* InVBF6 (No. 1): r2SCAN+U+rVV10 effective electron mass at 10° to the b* axis 0.65 mₑ, electron eff. mass (21° off the (100) normal) 1.1 mₑ, me* at 16° from c 1.9 mₑ
* Zn3Fe9P8O32 (No. 2): r2SCAN+U effective electron mass at 21° to the b* axis 0.66 mₑ, electron m* at 17° relative to [111] 0.68 mₑ, electron m* at 25° relative to [10−1] 0.75 mₑ
* SnSrF6 (No. 148): r2SCAN me* (∥ ab) 0.66 mₑ, conduction-band effective mass along c 0.58 mₑ
* ZnAgCsSe2 (No. 67): r2SCAN+rVV10 effective mass of electrons along the crystallographic b axis 0.26 mₑ, conduction-band effective mass along c 0.31 mₑ, effective electron mass in the a direction 0.33 mₑ
* Ga2Mg2Se3S2 (No. 164): r2SCAN+rVV10 me* (∥ ab) 0.15 mₑ, conduction-band effective mass along c 0.38 mₑ
* ordered CsMg0.5Cd0.5P (No. 115): r2SCAN+rVV10 me* (∥ ab) 0.27 mₑ, conduction-band effective mass along c 1.1 mₑ
* RbRh5S8 (C2/m): r2SCAN electron m* at 23° relative to [101] 1.2 mₑ, effective mass of electrons along the crystallographic b axis 1.7 mₑ
* Zn2Ca2P3 (No. 12): r2SCAN effective mass of electrons along the crystallographic b axis 0.24 mₑ, electron eff. mass (8° off the (100) normal) 0.71 mₑ, me* at 8° from c 2.4 mₑ